compound; space group; functional; sliding energy barrier [meV Å⁻²]; interlayer sliding barrier (at the harder gap if there are two) [meV Å⁻²]
Na2Sn(SH)6; No. 148; r2SCAN+rVV10; 9.64; 9.64
1T-ZrTe2; P-3m1; r2SCAN+D4; 2.87; 2.87
ScSbSe3; No. 11; r2SCAN+D4; 1.40; 1.40
Pt3Bi4Te2; No. 157; optB86b-vdW; 11.88; 11.88
tantalum disulphide (TaS2); No. 186; optB86b-vdW; 1.45; 1.45
hafnium silicon telluride (HfSiTe); No. 164; r2SCAN+D4; 1.65; 1.65
Ba4Cu; Cmce; vdW-DF3-opt2; 5.43; 5.43